Q: What does r2SCAN+rVV10 give for silver aluminum oxide (AgAlO2) (Pna2_1)?
A: The cell volume is 201.4 Å³ and the number of formula units Z is 4.

Q: What does DFT-PBEsol give for AgCuLi (P3m1)?
A: The cell volume is 42.45 Å³ and the number of atoms in the cell is 3.

Task: estimate the DFT-r2SCAN result for La2Sn2O7 (Fd-3m).
Answer: cell volume 1236 Å³ and number of formula units Z 8

Q: What does TM give for niobium subcarbide (Nb2C) (P-3m1)?
A: The cell volume (Z = 1) is 41.85 Å³.

Task: estimate the HISS result for LuZnGa5 (P4/mmm).
Answer: cell volume 129.0 Å³ and number of atoms in the cell 7

Q: What does EAM (force field) give for CuPd5 (P-62m)?
A: The cell volume (6 atoms) is 86.51 Å³.

Q: What does rSCAN give for hcp Zn (P63/mmc)?
A: The cell volume (2 atoms) is 28.28 Å³ and the volume per atom is 14.14 Å³.

Q: What does DFT-r2SCAN give for Hf3Ti4TaN8 (R-3m)?
A: The cell volume (hexagonal axes, 48 atoms) is 502.1 Å³.